Simulation summary

At the r2SCAN level, CaP$_{2}$O$_{6}$ (Cc, monoclinic) shows a m$_{h}$* at 3° from [10$\bar{1}$] of 36 mₑ and a hole effective mass along the b axis of 50 mₑ.

According to r2SCAN, Sc$_{2}$CaSiN$_{4}$ (Cmcm, orthorhombic) has a m$_{h}$* (∥ c) of 0.56 mₑ, a hole effective mass along the b axis of 0.59 mₑ and an effective hole mass parallel to a of 1.6 mₑ.

At the r²SCAN+rVV10 level, C20H15NO (P-1) shows a m$_{h}$* at 12° from [1$\bar{1}$$\bar{1}$] of 8.0 mₑ and a m* of holes at 17° from the a-axis of 15 mₑ.

At the r2SCAN level, Ca$_{3}$C$_{3}$Se (P$\bar{6}$m2, hexagonal) shows a valence-band hole effective mass within the ab plane of 0.83 mₑ and a m$_{h}$* (∥ c) of 0.88 mₑ.

At the r2SCAN level, AcLiOS (P4/nmm, tetragonal) shows a valence-band hole effective mass within the ab plane of 1.9 mₑ and a m$_{h}$* (∥ c) of 1.9 mₑ.

At the r²SCAN+rVV10 level, Na3LaCe2S6 (C2/m) shows a hole effective mass along the b axis of 30 mₑ and an effective hole mass parallel to a of 30 mₑ.

At the r2SCAN level, BaSi6ON8 (Imm2) shows a hole effective mass along the b axis of 1.5 mₑ, an effective hole mass parallel to a of 2.4 mₑ and a m$_{h}$* (∥ c) of 9.0 mₑ.

According to r²SCAN+U, IrFeCu$_{2}$O$_{4}$ (P$\bar{3}$m1, trigonal) has a valence-band hole effective mass within the ab plane of 2.3 mₑ and a m$_{h}$* (∥ c) of 18 mₑ.

According to r²SCAN+rVV10, H2O6P2U (P-3m1) has a valence-band hole effective mass within the ab plane of 31 mₑ.

At the r²SCAN+rVV10 level, As2Se3 (Pnma) shows a hole effective mass along the b axis of 0.79 mₑ, a m$_{h}$* (∥ c) of 2.5 mₑ and an effective hole mass parallel to a of 11 mₑ.

At the r2SCAN level, CaSeO3 (P21/c) shows an effective hole mass parallel to a of 2.2 mₑ, a hole effective mass perpendicular to the ab plane of 8.0 mₑ and a hole effective mass along the b axis of 12 mₑ.

At the r²SCAN+U level, NH$_{4}$VP$_{2}$O$_{7}$ (P2$_{1}$/c, monoclinic) shows a hole effective mass along the b axis of 24 mₑ and a m$_{h}$ at 4° to the (001) plane normal of 34 mₑ.

According to r2SCAN, ordered Ge$_{0.25}$Si$_{0.75}$ (P$\bar{4}$m2, tetragonal) has a valence-band hole effective mass within the ab plane of 0.29 mₑ and a m$_{h}$* (∥ c) of 0.30 mₑ.

At the r²SCAN+rVV10 level, Br4CsLiRb2 (Cmcm) shows an effective hole mass parallel to a of 2.1 mₑ and a hole effective mass along the b axis of 38 mₑ.

According to r²SCAN+U, LTO Nd2NiO4 has an effective hole mass parallel to a of 0.58 mₑ and a m$_{h}$* (∥ c) of 0.92 mₑ.

According to r²SCAN+rVV10, AlSiTe (R$\bar{3}$m, rhombohedral) has a valence-band hole effective mass within the ab plane of 1.1 mₑ and a m$_{h}$* (∥ c) of 0.16 mₑ.

According to r²SCAN+rVV10, C$_{22}$H$_{24}$Er$_{2}$O$_{16}$ (P$\bar{1}$, triclinic) has a m* of holes at 10° from the a-axis of 2.7 mₑ and a m$_{h}$ at 7° to [001] of 8.4 mₑ.

According to r2SCAN, SnCaF$_{6}$ (P312, trigonal) has a valence-band hole effective mass within the ab plane of 34 mₑ and a m$_{h}$* (∥ c) of 42 mₑ.

According to r2SCAN, BeAlSiO4(OH) (P21/c) has a m* of holes at 18° from the a-axis of 1.3 mₑ, a m$_{h}$ at 18° to the (001) plane normal of 14 mₑ and a hole effective mass along the b axis of 19 mₑ.

At the r2SCAN level, Mo$_{2}$SmSbO$_{9}$ (C2/c, monoclinic) shows a m$_{h}$* at 6° from [10$\bar{1}$] of 6.1 mₑ, a m$_{h}$* at 7° from [101] of 18 mₑ and a hole effective mass along the b axis of 44 mₑ.

According to r2SCAN, Au$_{3}$LiCs$_{2}$F$_{12}$ (R$\bar{3}$, rhombohedral) has a valence-band hole effective mass within the ab plane of 3.6 mₑ and a m$_{h}$* (∥ c) of 10 mₑ.

At the r2SCAN level, VZn$_{2}$IO$_{7}$ (Pc, monoclinic) shows a m$_{h}$* at 15° from [101] of 2.3 mₑ, a m$_{h}$* at 13° from [10$\bar{1}$] of 3.8 mₑ and a hole effective mass along the b axis of 6.2 mₑ.

According to r2SCAN, HfZnMgO$_{4}$ (Imma, orthorhombic) has a m$_{h}$* (∥ c) of 1.7 mₑ, an effective hole mass parallel to a of 1.8 mₑ and a hole effective mass along the b axis of 4.2 mₑ.

According to r²SCAN+rVV10, Np2H2BrCl3 (Pm) has a hole effective mass along the b axis of 4.4 mₑ.

According to r²SCAN+rVV10, LuSeBr (Pmmn) has an effective hole mass parallel to a of 0.34 mₑ and a hole effective mass along the b axis of 0.69 mₑ.

At the r²SCAN+rVV10 level, FePtSb6 (C2/m) shows a m$_{h}$ at 9° to the (001) plane normal of 0.069 mₑ, a hole effective mass along the b axis of 0.11 mₑ and a m* of holes at 9° from the a-axis of 0.15 mₑ.

At the r2SCAN level, RuTmF$_{7}$ (P2$_{1}$/m, monoclinic) shows a hole effective mass along the b axis of 3.6 mₑ and an effective hole mass parallel to a of 5.9 mₑ.

According to r2SCAN, NaKSi$_{2}$O$_{5}$ (P2$_{1}$/c, monoclinic) has a m$_{h}$ at 4° to the (001) plane normal of 3.4 mₑ, a hole effective mass along the b axis of 14 mₑ and a m* of holes at 4° from the a-axis of 16 mₑ.

At the r2SCAN level, GdMo2SbO9 (C2/c) shows a m$_{h}$* along [10$\bar{1}$] of 7.1 mₑ and a m$_{h}$* at 11° from [101] of 18 mₑ.

At the r²SCAN+rVV10 level, CdGdCsSe$_{3}$ (Cmcm, orthorhombic) shows an effective hole mass parallel to a of 0.42 mₑ, a m$_{h}$* (∥ c) of 2.1 mₑ and a hole effective mass along the b axis of 3.1 mₑ.